Formula & Space group & Functional & Result & measured \\
\hline
Ag(SO$_2$)(AsF$_6$) & #14 & r2SCAN & shear modulus μ 5 GPa; Young's modulus E 14 GPa & - \\
BaAl$_4$ intermetallic & #139 & r2SCAN & shear modulus μ 37.1 GPa; Young's modulus E 90.7 GPa; Poisson's coefficient ν 0.22; density 3.45 g/cm3; bulk modulus −V(∂P/∂V) 54.0 GPa; universal anisotropy index A^U 0.03 & density = 3.54 g/cm³ (X-ray density) \\
Li$_6$Si$_2$O$_7$ (hexalithium disilicate) & #113 & r2SCAN & shear modulus μ 61 GPa; Young's modulus E 148 GPa & - \\
Ti$_4$C$_2$S & #63 & r2SCAN & shear modulus μ 105 GPa; Young's modulus E 264 GPa; Poisson's coefficient ν 0.27; density 4.77 g/cm3; bulk modulus −V(∂P/∂V) 187 GPa; universal anisotropy index A^U 0.46 & - \\